First-principles data

Task: estimate the WC result for RbCdInI4Br2 (C2) (remark: doubtful: it includes the strain energy of another functional's geometry).
Answer: alloy formation enthalpy from the P312 parent compounds RbCdInBr₆ and RbCdInI₆ -0.421 meV/atom